Computed values

Calculations on Ca2NiPt2 (Immm) with DFT-r2SCAN yield an unscreened Drude plasma frequency ħω_p of 3.54 eV, a minimum unscreened plasma energy over polarizations of 2.67 eV, a lowest bulk plasmon energy of 7.80 eV, a Q_LSP (−ε′/ε″) at 633 nm of 0.11, a solar absorptance of an opaque sample of 46 % and a luminous transmittance T_lum for a 10 nm thin film of 34 %.
With r2SCAN with HSE06 band edges, we obtain for a Mg-on-Si antisite (MgSi) in Mg2Se4Si (No. 62) (growth conditions giving the lowest defect formation energy) a formation energy (E_F = E_g/2) of 0.92 eV.
Calculations on NbPt3S4Se4 (No. 187) with LAK (remark: doubtful: it includes the strain energy of another functional's geometry) yield an E_form of -0.10 eV/atom.
Calculations on AsB4Ga2In2P7 (No. 1) (P1-ordered, unlike-pair fraction 17%) with DFT-HSE06 (remark: doubtful: a label or description may not fit the structure that was computed) yield a theoretical band gap of 1.01 eV.
With DFT-r2SCAN, we obtain for terbium erbium copper oxide (TbErCu2O4) (No. 164) (remark: 4f levels left out) an energy above the hull (EAH) of 28 meV/atom and a crystallographic density D_x of 7.07 g/cc.
With DFT-HSE06, we obtain for vanadium zinc carbide (V3ZnC2) (No. 194) a density of states N(E) averaged over approximately E_F ± 0.4 eV of 0.379 states/eV per atom, a Hill-averaged shear modulus G_H of 148.4 GPa, an aggregate Young's modulus Y (VRH) of 358.7 GPa, a c11 of 444.8 GPa, a c12 of 102.0 GPa and a c13 of 112.0 GPa.
With DFT-r2SCAN, we obtain for Pd2Pt3Ag (P4/mmm) an electric field gradient V_zz at Pd of 1.58 ×10²¹ V/m², a (V_xx − V_yy)/V_zz at the Pd site of 0.00, a Pd quadrupolar coupling magnitude of 25.2 MHz, a highest ν_NQR(Pd) of 7.57 MHz, an electric field gradient V_zz at Ag of -2.86 ×10²¹ V/m² and a (V_xx − V_yy)/V_zz at the Ag site of 0.00.
With DFT-r2SCAN, we obtain for intermetallic Pd2Ga3 (No. 164) (non-spin-polarized) a theoretical band gap of 0.00 eV.
Calculations on yttrium platinum arsenide (YPtAs) (No. 187) with DFT-PBEsol yield a Debye characteristic temperature from elastic data of 267.6 K.
With DFT-r2SCAN, we obtain for Ag2AuS4Si (No. 121) a resistivity–mean free path product along the worst axis of 67.8 ×10⁻¹⁶ Ω m².
Calculations on TbCu3Fe4O12 (Im-3) with r2SCAN+U and PBEsol+U yield a static ε_r of 34.7.
Calculations on Hf4GaSb (P4/mcc) with DFT-r2SCAN yield an average imaginary part of the interband relative permittivity (800–2500 nm) of 27.